Simulation summary

With HSE06, we obtain for SrCaSe2 (P4/nmm) a calculated band-gap energy of 2.99 eV.
Calculations on CuSn12Si16P3 (P1) with HSE06 yield a calculated band-gap energy of 0.30 eV.